First-principles data

With r²SCAN, we obtain for MnPtAuZn [P4mm, No. 99] a NN Pt–Zn separation of 2.66 Å, a NN Mn–Pt separation of 2.69 Å and a NN Au–Zn separation of 2.78 Å.